Simulation summary

With r²SCAN+U+rVV10, we obtain for TiCaCsCl6 in C2, No. 5 an electron effective mass of 27.00 electron masses.
Calculations on Ca2Cu4Se3S in Cm with GGA-PBEsol yield an electron effective mass of 0.12 electron masses.
With HSE, we obtain for InWO4 in P-3m1, No. 164 an electron effective mass of 1.78 electron masses.
Calculations on Sr3CaS3O in Amm2 with HSE yield an electron effective mass of 0.53 electron masses.
Calculations on chlorothiazide (C7H6O4N3S2Cl) in P1, No. 1 with r²SCAN+rVV10 yield an electron effective mass of 6.30 electron masses.
With r²SCAN, we obtain for Ti2SrBaN4 in P4mm, No. 99 an electron effective mass of 0.33 electron masses.
With r²SCAN+rVV10, we obtain for SnNa3Cl6 in R3, No. 146 an electron effective mass of 15.00 electron masses.
With r²SCAN, we obtain for HgZn3SSe3 in Cm an electron effective mass of 0.10 electron masses.